Formula	Symmetry	Case	Method	Surface energy weighted by Wulff facet area fractions [J m-2]	Wulff area fraction of the main facet family [%]	Flatness of the minimum-surface-energy crystal shape	Crystal elongation from the Wulff construction	Sphericity (Wulff construction)	E_form (5 nm NP) [eV atom⁻¹]
LuPSe	Pnma	-	r2SCAN meta-GGA	0.45	52	2.62	1.02	0.76	-1.432
CsLi11Nb12O24	P-3	-	r2SCAN meta-GGA	0.59	76	5.8	1	0.56	-2.463
ZnAl	P6_3/mmc	face: (0 0 1)	r2SCAN+rVV10	1.10	28	1	1.06	0.97	0.162